YHoO2Te [P21/m] / r2SCAN / electron mass 11° off the [10−1] direction: 0.43 m_0 / m_e*[010]: 0.87 m_0 / electron mass 19° off the [101] direction: 0.99 m_0
SrGeS3 [C2/m] / r²SCAN+rVV10 / electron effective mass m* parallel to the reciprocal axis a*: 0.69 m_0 / m_e*[010]: 0.88 m_0 / m_e*[001]: 1.5 m_0
FrK3S2 [Pmc21] / r²SCAN+rVV10 / m_e*[001]: 0.30 m_0 / electron effective mass along a: 0.31 m_0 / m_e*[010]: 0.32 m_0
Ba3LaTa3O12 [R3m] / r2SCAN / in-plane electron effective mass m*_ab: 1.4 m_0
PtGeF6 [C2/m] / r²SCAN+rVV10 / m_e*[010]: 1.4 m_0 / electron m* at 2° relative to the c axis: 6.1 m_0
ordered Mg0.25Hg0.25Cd0.5Se [I-42m] / r²SCAN+rVV10 / in-plane electron effective mass m*_ab: 0.12 m_0 / m_e*[001]: 0.13 m_0
AgCs2Cl2F2 [Cmce] / r²SCAN+rVV10 / m_e*[001]: 3.0 m_0 / m_e*[010]: 3.2 m_0 / electron effective mass along a: 8.3 m_0
potassium aluminium tetrafluoride [P21/m] / r2SCAN / m_e*[001]: 0.55 m_0 / electron effective mass m* parallel to the reciprocal axis a*: 0.58 m_0 / m_e*[010]: 0.60 m_0
KAl2O6P [C2/c] / r2SCAN / electron m* at 2° relative to the c axis: 0.47 m_0 / m_e*[010]: 0.48 m_0 / electron effective mass at 2° from the normal to the bc plane: 0.51 m_0
rubidium vanadium fluoride (Rb4VF6) [R-3c] / r²SCAN+U / in-plane electron effective mass m*_ab: 0.55 m_0 / m_e*[001]: 0.57 m_0
ScCuEuSeS2 [Cmcm] / r2SCAN / electron effective mass along a: 0.57 m_0 / m_e*[001]: 1.5 m_0 / m_e*[010]: 2.6 m_0
Na3Y3NpS8 [R-3m] / r2SCAN / in-plane electron effective mass m*_ab: 2.9 m_0
NiGaTeO6 [P-31c] / r²SCAN+U / in-plane electron effective mass m*_ab: 6.2 m_0 / m_e*[001]: 8.0 m_0
cesium barium bromide (Cs6BaBr8) [R-3] / r²SCAN+rVV10 / in-plane electron effective mass m*_ab: 0.42 m_0 / m_e*[001]: 0.41 m_0
monobasic calcium phosphate [P-1] / r2SCAN / electron mass 14° off the [1−10] direction: 0.51 m_0 / electron m* at 4° relative to the c axis: 0.52 m_0 / electron mass 27° off the [110] direction: 0.53 m_0
C14H12ClNO2S [P-1] / r²SCAN+rVV10 / m_e* (5° from [100]): 1.6 m_0 / effective mass of electrons (6° from the normal to the a–c plane): 3.0 m_0 / electron m* at 2° relative to the a–b plane normal: 19 m_0